{"compound": "CsRb2Au3As2", "space_group": "#166", "method": "SCAN", "volume of the conventional unit cell (hexagonal axes) [Å³]": 742.3, "number of formula units Z": 3, "volume per atom [Å³]": 30.93}
{"compound": "MoTi3Si2Ge2", "space_group": "#25", "method": "PET-OMAD-S (machine-learned potential)", "volume of the conventional unit cell (Z = 1) [Å³]": 119.6}
{"compound": "Ag4SeS", "space_group": "Imma", "method": "r2SCAN", "volume of the conventional unit cell [Å³]": 497.5, "number of formula units Z": 4}
{"compound": "AgAlSSe", "space_group": "Cc", "method": "PET-OMat-S (machine-learned potential)", "volume of the conventional unit cell [Å³]": 373.5, "number of atoms in the cell": 16, "volume per atom [Å³]": 23.35}
{"compound": "PbZnS2", "space_group": "P3m1", "method": "PBE", "volume of the conventional unit cell [Å³]": 107.9, "number of formula units Z": 1}
{"compound": "InGaNAs", "space_group": "#160", "method": "PBEsol", "volume of the conventional unit cell (hexagonal axes, Z = 3) [Å³]": 225.8}
{"compound": "KTaWO6", "space_group": "Ima2", "method": "r2SCAN+rVV10", "volume of the conventional unit cell [Å³]": 558.7, "number of formula units Z": 4}
{"compound": "YFe4Ga", "space_group": "#216", "method": "r2SCAN", "volume of the conventional unit cell [Å³]": 361.2, "number of atoms in the cell": 24, "volume per atom [Å³]": 15.05}
{"compound": "KCu4S4", "space_group": "#164", "method": "r2SCAN", "volume of the conventional unit cell (9 atoms) [Å³]": 161.5}
{"compound": "SnC", "space_group": "#58", "method": "SevenNet-l3i5 (machine-learned potential)", "volume of the conventional unit cell [Å³]": 140.7, "number of atoms in the cell": 8}
{"compound": "La4Cs4SeS3Te4", "space_group": "R3m", "method": "r2SCAN+D4", "volume of the conventional unit cell (hexagonal axes) [Å³]": 1827, "number of formula units Z": 3, "volume per atom [Å³]": 38.06}
{"compound": "Cs2TlCuSiTe4", "space_group": "#19", "method": "HSE06", "volume of the conventional unit cell (Z = 4) [Å³]": 1407}
{"compound": "AuNiSnBi", "space_group": "#156", "method": "PBEsol", "volume of the conventional unit cell [Å³]": 82.46, "number of formula units Z": 1, "volume per atom [Å³]": 20.61}
{"compound": "Ag7AuF12", "space_group": "Immm", "method": "r2SCAN", "volume of the conventional unit cell [Å³]": 617.2, "number of formula units Z": 2}
{"compound": "K3Bi3SnTe8", "space_group": "R-3m", "method": "r2SCAN+rVV10", "volume of the conventional unit cell (hexagonal axes) [Å³]": 1708, "number of formula units Z": 3}
{"compound": "La4Ni6Pt2SiGe7", "space_group": "#121", "method": "r2SCAN", "volume of the conventional unit cell [Å³]": 697.8, "number of formula units Z": 2}
{"compound": "UCu2P2O10", "space_group": "C2/m", "method": "r2SCAN", "volume of the conventional unit cell [Å³]": 392.0, "number of formula units Z": 2}
{"compound": "Bi2S2Te", "space_group": "#71", "method": "PBEsol", "volume of the conventional unit cell (Z = 2) [Å³]": 318.4}
{"compound": "HfZrS4", "space_group": "#10", "method": "rev-vdW-DF2", "volume of the conventional unit cell [Å³]": 134.1, "number of formula units Z": 1}
{"compound": "W6C5", "space_group": "#12", "method": "r2SCAN", "volume of the conventional unit cell [Å³]": 241.5, "number of formula units Z": 2}
{"compound": "Rb3AgF4", "space_group": "Immm", "method": "r2SCAN", "volume of the conventional unit cell [Å³]": 330.5, "number of formula units Z": 2, "volume per atom [Å³]": 20.66}
{"compound": "MgPt4Zn3", "space_group": "#139", "method": "SOGGA", "volume of the conventional unit cell [Å³]": 226.0, "number of formula units Z": 2, "volume per atom [Å³]": 14.12}
{"compound": "Ba3MoB2O9", "space_group": "P1", "method": "r2SCAN", "volume of the conventional unit cell [Å³]": 225.8, "number of atoms in the cell": 15}
{"compound": "SrAgAl2Si", "space_group": "#44", "method": "PBEsol", "volume of the conventional unit cell (10 atoms) [Å³]": 202.3, "volume per atom [Å³]": 20.23}
{"compound": "Na2Au", "space_group": "Fm-3m", "method": "r2SCAN", "volume of the conventional unit cell (Z = 4) [Å³]": 332.0, "volume per atom [Å³]": 27.67}
{"compound": "Ca2CuZn2P3", "space_group": "#194", "method": "r2SCAN", "volume of the conventional unit cell (Z = 2) [Å³]": 299.2}
{"compound": "Si", "space_group": "#206", "method": "vdW-DF2", "volume of the conventional unit cell [Å³]": 317.6, "number of atoms in the cell": 16, "volume per atom [Å³]": 19.85}
{"compound": "In23RuAs7Te24Se", "space_group": "Cm", "method": "r2SCAN+rVV10", "volume of the conventional unit cell (Z = 2) [Å³]": 3727}
{"compound": "CoB", "space_group": "#63", "method": "r2SCAN", "volume of the conventional unit cell (8 atoms) [Å³]": 61.00}
{"compound": "Hf2ZrTiO8", "space_group": "#160", "method": "r2SCAN", "volume of the conventional unit cell (hexagonal axes, 36 atoms) [Å³]": 376.0, "volume per atom [Å³]": 10.45}
{"compound": "Al5Zn", "space_group": "#51", "method": "HSE06", "volume of the conventional unit cell (Z = 2) [Å³]": 196.8}
{"compound": "CuAuAl2Se4", "space_group": "#82", "method": "CAM-B3LYP", "volume of the conventional unit cell (16 atoms) [Å³]": 373.3, "volume per atom [Å³]": 23.33}